formula	symmetry	system	method	result	lab value
gamma-LiBO2	-	temperature: 300	Boltzmann equation in r²SCAN	isotropic average of the lattice thermal conductivity at room temperature at the r2SCAN level 35.7 W/(m·K); worst-direction phonon thermal conductivity kph at room temperature (Boltzmann transport, r2SCAN) 34.66 W/(m·K); lattice thermal conductivity anisotropy ratio κ_max/κ_min at room temperature (BTE, r2SCAN) 1.09; mean relative spectral width of the phonon modes at room temperature from Boltzmann transport theory at the r²SCAN level 0.78 %; relative coherence contribution to the lattice thermal conductivity at room temperature (BTE, r2SCAN) 1.34 %	-
ZnTe	F-43m	Zn 2p3/2 core level	HSE	VBM-referenced binding energy (BE) 1018.72 eV	-
Co2ZnO4	Fd-3m	-	r²SCAN+U	density of states effective mass for electrons 3.0 m₀; Nc at room temperature 1.3e+20 cm⁻³; gap to the next-higher conduction band 0.00 eV; hole mass 4.6 m₀; valence-band density-of-states effective mass 17 m₀; 300 K effective density of valence-band states NV 1.8e+21 cm⁻³	-
InRhPt2	I4/mmm	-	r²SCAN	mean Bader charge on platinum atoms -0.50 e; mean Bader charge on rhodium atoms -0.03 e; mean Bader charge on indium atoms 1.02 e	-
film of TiSi2 (021) [Cmcm] on cubic CaF2 (111)	-	-	r²SCAN+rVV10	shortest nearest-neighbour distance across the interface 1.78 Å; interface dipole potential 0.97 eV	-
CuPt-type Ga2SbAs	-	-	HSE	theoretical minimum direct band gap 0.10 eV	GaAs0.5Sb0.5 (alloy, F-43m): band gap 0.81 eV
BaBeSiO4	Cm	-	r²SCAN+U ΔSCF, scaled to measurement	estimated lowest 4f→5d absorption energy of Ce³⁺ 4.02 eV	-
Pr2GeBrCl	P3m1	-	r²SCAN+rVV10	closest Pr–Cl contact distance 2.92 Å; closest Pr–Ge contact distance 3.00 Å; closest Pr–Br contact distance 3.07 Å	-